crystal & symmetry & theory & result \\
\hline
Rb$_{2}$POF$_{5}$ & I4mm & r2SCAN shifted to the HSE06 gap & refractive index extrapolated to infinite wavelength 1.43; high-frequency dielectric constant 2.04; refractive index at 589 nm 1.43; optical anisotropy Δn in the long-wavelength limit 0.005; birefringence (λ = 589 nm) 0.005; Abbe number (ν$_{d}$) 110 \\
Hf3ReSi3 & Cmcm & r²SCAN & crystal density 11.48 g cm⁻³; energy above the convex hull of competing phases 70 meV/atom; energy of cohesion 6.58 eV per atom; total DOS at the Fermi energy 0.37 per eV per atom \\
Rb3Mn2Cl7 & I4/mmm & r2SCAN+U+rVV10 & vibrational contribution to the free energy at 50 K 22 meV/atom; vibrational contribution to the free energy at 100 K 15 meV/atom; vibrational contribution to the free energy at 200 K -11 meV/atom; vibrational contribution to the free energy at 298 K -49 meV/atom; vibrational contribution to the free energy at 600 K -210 meV/atom; vibrational contribution to the free energy at 1000 K -483 meV/atom \\
BeCu$_{2}$GeSe$_{4}$ & I-42m & r²SCAN & vibrational contribution to the free energy at 50 K 34 meV/atom; vibrational contribution to the free energy at 100 K 30 meV/atom; vibrational contribution to the free energy at 200 K 12 meV/atom; vibrational contribution to the free energy at 298 K -18 meV/atom; vibrational contribution to the free energy at 600 K -149 meV/atom; vibrational contribution to the free energy at 1000 K -383 meV/atom \\